Task: estimate the MACE-MPA-0 (machine-learned potential) result for AuO3Y (space group R-3c).
Answer: cell volume V (hexagonal axes, Z = 6) 398.5 Å³ and volume per atom 13.28 Å³